DFT results

LDA gives LiCdSeI (R3m) a hole eff. mass (directional harmonic avg.) of 0.313 m_e.
GFN1-xTB (tight binding) predicts that BeCu2I4 (I-42m) has a hole eff. mass (directional harmonic avg.) of 0.878 m_e, a VRH shear modulus G of 14.29 GPa, a Hill-averaged Young's modulus of 36.29 GPa, a C11 of 36.03 GPa and a C12 of 17.21 GPa.
MS2 gives AlPO2S2 (P1) a hole eff. mass (directional harmonic avg.) of 1.510 m_e.
r2SCAN+D3(BJ) gives C6H8N10O10 (P-1) (+1% biaxial strain in the (001) plane, other dimensions held) (remark: doubtful) a hole eff. mass (directional harmonic avg.) of 2.721 m_e.
PBEsol+U gives AgCoF4 (Cmmm) (remark: not the ground state; doubtful) a hole eff. mass (directional harmonic avg.) of 1.744 m_e.
OFR2 predicts that ordered MgSiP0.5Sb0.5As (C2) has a hole eff. mass (directional harmonic avg.) of 0.264 m_e and a mixing energy relative to Mg2Si2PAs3 and Mg2Si2PSb3 in the C2 structure of 7.692 meV/atom.
optB88-vdW predicts that ordered SnS0.25Se1.75 (P3m1) has a hole eff. mass (directional harmonic avg.) of 0.562 m_e.
PBEsol gives ordered ZnS0.25Se0.75 (Amm2) (-1.5% uniaxial strain along [010]) a hole eff. mass (directional harmonic avg.) of 0.269 m_e, an E_strained − E_unstrained of 1.364 meV/atom and a σ_uniaxial (tensile > 0) of -1.268 GPa.
LDA+U predicts that Sr4TiSnO8 (C2/m) (remark: doubtful) has a hole eff. mass (directional harmonic avg.) of 1.831 m_e.
PBEsol predicts that ordered CdSn0.5Si0.5P2 (I-4) has a hole eff. mass (directional harmonic avg.) of 0.293 m_e, a VRH shear modulus G of 34.26 GPa, a Hill-averaged Young's modulus of 88.86 GPa, a C11 of 105.5 GPa and a C12 of 55.87 GPa.
AM05 gives ordered Rb0.5K0.5PF4 (C2) (remark: doubtful) a hole eff. mass (directional harmonic avg.) of 6.307 m_e.
In experiments on unstrained Se (trigonal, P3121), the hole mass is 1.4 m_e (density-of-states). r2SCAN+D3(BJ) gives Se (C2/c) (+1% biaxial strain in the (001) plane, other dimensions held) a hole eff. mass (directional harmonic avg.) of 1.828 m_e, an E_strained − E_unstrained of 0.447 meV/atom and a half-trace of the in-plane stress tensor (compression negative) of 0.307 GPa.
TASK gives LiHfRhGe (F-43m) a hole eff. mass (directional harmonic avg.) of 0.481 m_e.
HSE06+D3(BJ) predicts that SrCa3S2Cl4 (Pm) has a hole eff. mass (directional harmonic avg.) of 0.987 m_e, a VRH shear modulus G of 16.05 GPa, a Hill-averaged Young's modulus of 40.64 GPa, a highest zone-center phonon frequency of the computed cell of 288.7 1/cm, a mixing energy relative to Ca2SCl2 and Sr2SCl2 in the R-3m structure of 6.313 meV/atom and a Poisson's ratio (Voigt–Reuss–Hill average) of 0.266.
PBEsol gives AlInSSe2 (Cc) a hole eff. mass (directional harmonic avg.) of 0.605 m_e, a VRH shear modulus G of 16.08 GPa, a Hill-averaged Young's modulus of 39.70 GPa, a highest zone-center phonon frequency of the computed cell of 481.4 1/cm, a mixing energy relative to Al2SSe2 and In2SSe2 in the Cc structure of 4.002 meV/atom and a Poisson's ratio (Voigt–Reuss–Hill average) of 0.234.
HSE06 predicts that ZnMn2TiO6 (R3) (+1.5% biaxial strain in the (0001) plane) has a hole eff. mass (directional harmonic avg.) of 2.908 m_e, a maximum local spin moment of 4.343 μB, an E_strained − E_unstrained of 5.614 meV/atom and a half-trace of the in-plane stress tensor (compression negative) of 5.803 GPa.
r2SCAN predicts that K2PbZrTe4 (P2/m) has a hole eff. mass (directional harmonic avg.) of 0.363 m_e.
r2SCAN predicts that ScBr2I (C2/m) (+1.2% biaxial strain in the (001) plane) has a hole eff. mass (directional harmonic avg.) of 0.862 m_e.
optB88-vdW gives antifluorite Mg2C a hole eff. mass (directional harmonic avg.) of 0.347 m_e.
r2SCAN+D4 predicts that Lu3Cu3SeS5 (P31m) (+3% shear strain between [1-100] and [11-20]) has a hole eff. mass (directional harmonic avg.) of 0.506 m_e, an E_strained − E_unstrained of 2.630 meV/atom and a τ of 1.429 GPa.
LDA predicts that CdHgS2 (R3m) (remark: doubtful: the gap is so narrow that the bands may be inverted) has a hole eff. mass (directional harmonic avg.) of 0.088 m_e.
PBEsol predicts that Sr6ZrO8 (Fm-3m) (remark: doubtful) has a hole eff. mass (directional harmonic avg.) of 1.271 m_e.
PBEsol predicts that AgSnSeF (P4/nmm) has a hole eff. mass (directional harmonic avg.) of 0.404 m_e.
LDA gives MgPb4SSe4 (I4/m) a hole eff. mass (directional harmonic avg.) of 0.198 m_e.